DFT results

- Ni3InGa2 (P6/mmm): r²SCAN elastic constant (C11) 253 GPa, elastic constant (C12) 98.4 GPa, elastic constant (C13) 73.2 GPa, elastic constant (C33) 242 GPa, elastic constant (C44) 61.3 GPa
- KCaP3O9 (No. 188): HSE06 calculated band gap 7.04 eV
- Gd2LuNi9 (No. 166): r²SCAN density 10.03 g/cm³, energy above competing phases 19 meV/atom, cohesive energy 4.86 eV/atom, states at Fermi level 0.71 per eV per atom
- Li2Ti3O7 (P21/m): r²SCAN gap slope with pressure 7.2 meV/GPa, calculated gap slope with log volume -0.65 eV, calculated least direct gap slope with log volume -1.41 eV, hydrostatic bulk modulus 89.9 GPa
- Li2CdTl (110) (No. 216), 9.5 Å thin film: LDA (remark: doubtful: it includes the strain energy of another functional's geometry) surface energy 0.86 J/m²
- ordered Ta0.5Nb0.5Au (010) (No. 35), 4.2 Å thin film: PBEsol+DMFT largest lasting moment of a d shell in the paramagnet 0.126 μB, largest instantaneous moment of a d shell 1.761 μB, mass enhancement of the quasiparticles 1.052
- PtSeTe on PtSe2: r2SCAN+rVV10 with HSE06 band edges (remark: this method failed a lab check: barrier for holes) hole barrier from the lower sheet into the upper -0.853 eV
- InSb2S4F (C2/m), (10-1) surface, ending in S over SbF, from the bulk band edges: HSE06 surface ionization energy 6.02 eV
- TaPO5 (P4/nmm), at 5 GPa: HSE06+BSE binding energy of the lowest direct exciton 1.219 eV, energy of the lowest bright exciton 4.995 eV, refractive index at 589 nm with excitons 2.102
- Fe(SCN)2 (No. 12): r2SCAN+rVV10 elastic constant (C11) 136 GPa, elastic constant (C12) 15.8 GPa, elastic constant (C13) 8.9 GPa, elastic constant (C22) 43.9 GPa, elastic constant (C23) 12.7 GPa, elastic constant (C33) 27.2 GPa
- CsK2Ca2Cl7 (No. 139): r2SCAN+rVV10 mean electron effective mass 0.48 electron masses
- LaRh2SnSb (P4/nmm): r²SCAN mean Bader basin volume (La) 22.3 Å³, mean Bader basin volume (Rh) 21.5 Å³, mean Bader basin volume (Sn) 20.6 Å³, mean Bader basin volume (Sb) 22.5 Å³
- AcAg2BS4 (No. 23): r²SCAN mean electron effective mass 0.58 electron masses
- Nb4VS8 (No. 194): r²SCAN states at the Fermi level per eV per atom of its element (Nb 4d) 0.81, states at the Fermi level per eV per atom of its element (V 3d) 0.34, states at the Fermi level per eV per atom of its element (S 3p) 0.11
- Ge2SiC (No. 160): HSE06 formation energy 0.48 eV per atom
- La3GeS6 (Cmc21): r2SCAN+rVV10 distance to the next valence band of its spin 1.49 eV